At the r2SCAN level, Tm6SeO12 [R-3] shows a formation energy from the elements of -3.4 eV per atom.
At the r2SCAN+rVV10 and HSE06 level, VO3 [C2/m] shows an optical dielectric constant of 3.69, a vibrational part of the static dielectric constant of 9.19, a refractive index n of 1.92, a linear birefringence of 0.462, a sub-gap reflectivity R of 0.099 and a clamped-ion polarisability of 6.14 Å³ per formula unit.
According to HSE06, Ti on Si's site next to interstitial H in β-Si3N4 [P63/m] (remark: some electrons of Ti_Si–H_i(-3) may be the host's own) has a binding energy Eb for Ti_Si^-2 + H_i^-1 ⇌ (Ti_Si–H_i)^-3 (isolated defects minus complex) of -0.28 eV.
At the r2SCAN+U level, Sr3Fe2RuO9 [P-3m1] shows an interband contribution to ε2 at 3 eV of 5.2 and an interband contribution to ε2 at 5 eV of 2.0.